With PBEsol, we obtain for orthorhombic MgPd4Zn2Ga in Cmmm (remark: doubtful: it relaxed to a cell whose proportions differ from the given one's by over 8%) a conventional cell volume (Z = 6) of 682.4 Å³ and a volume per atom of 14.22 Å³.

Calculations on monoclinic RbYAl8 in C2/m with LDA yield a conventional cell volume of 414.9 Å³ and a number of atoms in the cell of 20.

Calculations on Mg2SSe in P-4m2 with TM yield a conventional cell volume (4 atoms) of 97.95 Å³.

Calculations on triclinic Cs2In2(Te4O10)(TeO3)2 in P-1 with BEEF-vdW yield a conventional cell volume of 507.0 Å³ and a number of atoms in the cell of 26.

With PBEsol, we obtain for tetragonal Rb2SrIn in P4/mmm a conventional cell volume of 210.1 Å³, a number of formula units Z of 1 and a volume per atom of 52.52 Å³.

With r²SCAN, we obtain for rhombohedral Li2AlON in R3m a conventional cell volume (hexagonal axes) of 138.6 Å³ and a number of atoms in the cell of 15.

With r2SCAN+rVV10, we obtain for orthorhombic LiCO2Br in Pmmn a conventional cell volume (10 atoms) of 172.3 Å³.

With SevenNet-l3i5+D3(BJ) (machine-learned potential), we obtain for C22H2F10O2Se3 in P-1 a conventional cell volume (78 atoms) of 1056 Å³.